First-principles data

r2SCAN run on orthorhombic LuIrB2 in #62 finished: unit cell volume = 192.2 Å³, number of formula units Z = 4
PBEsol run on Ga2BAs2Sb in I-4m2 finished: unit cell volume = 253.5 Å³, number of formula units Z = 2, volume per atom = 21.13 Å³
vdW-DF3-opt2 run on orthorhombic HfGa5 in #65 finished: unit cell volume = 209.4 Å³, number of formula units Z = 2
r2SCAN+rVV10 run on tetragonal Hg2PI in #122 finished: unit cell volume = 514.4 Å³, number of formula units Z = 4
MACE-MPA-0 (machine-learned potential) run on monoclinic CsNaMgO2 in #15 finished: unit cell volume (20 atoms) = 349.5 Å³
r2SCAN run on monoclinic Fe3O5 in #12 finished: unit cell volume = 180.0 Å³, number of atoms in the cell = 16, volume per atom = 11.25 Å³
r2SCAN run on BaAgF4 in I4/mcm finished: unit cell volume = 424.1 Å³, number of atoms in the cell = 24, volume per atom = 17.67 Å³
r2SCAN+U+rVV10 run on orthorhombic CuMoTeO6 in #18 finished: unit cell volume (18 atoms) = 230.2 Å³
PET-OMat-S (machine-learned potential) run on orthorhombic W2Pd3Pt3 in #21 finished: unit cell volume (Z = 2) = 244.5 Å³
MS-PBEl run on rock-salt MgS finished: unit cell volume = 143.0 Å³, number of atoms in the cell = 8
optB88-vdW run on orthorhombic WMoSeTe3 in #44 finished: unit cell volume = 623.2 Å³, number of atoms in the cell = 24
r2SCAN+D3(BJ) run on monoclinic BiSb3Te6 in #8 finished: unit cell volume = 677.9 Å³, number of atoms in the cell = 20
MACE-MPA-0 (machine-learned potential) run on rhombohedral CdGe2 in #166 finished: unit cell volume (hexagonal axes, Z = 3) = 206.5 Å³
SevenNet-l3i5 (machine-learned potential) run on orthorhombic Ta5V in #65 finished: unit cell volume = 210.9 Å³, number of atoms in the cell = 12
r2SCAN run on LiBaSn3 in I4mm finished: unit cell volume (10 atoms) = 288.5 Å³
HSE06 run on SnMoGe2 in Pmc21 finished: unit cell volume (8 atoms) = 161.0 Å³